Computed values

dehydroxylated pyrophyllite (Al₂Si₄O₁₁) (P1̄)
functional: rev-vdW-DF2
cell volume (17 atoms): 222.6 Å³

In₂GaAlSb₂As₂ (P1)
functional: HSE06
unit cell volume: 228.4 Å³
number of atoms in the cell: 8
volume per atom: 28.55 Å³

In₂Al₄PSb₅ (P3m1)
functional: PBEsol
conventional cell volume: 352.9 Å³
number of formula units Z: 1

LaInZnTe₃ (P2₁/m)
functional: r²SCAN
unit-cell volume (12 atoms): 431.0 Å³
volume per atom: 35.92 Å³

MgZn₂In₂Se₆ (P1)
functional: r²SCAN
unit cell volume: 291.7 Å³
number of atoms in the cell: 11
volume per atom: 26.52 Å³

α-Zn₂V₂O₇
functional: PET-OMAD-S (machine-learned potential)
unit cell volume (44 atoms): 586.4 Å³
volume per atom: 13.33 Å³

trigonal SbI₃
functional: r²SCAN+rVV10
cell volume (hexagonal axes, Z = 6): 987.6 Å³
volume per atom: 41.15 Å³

Ag4CuAuBi2Te8 (I-4m2)
functional: PET-OMat-S (machine-learned potential)
volume of the conventional unit cell: 921.9 Å³
number of atoms in the cell: 32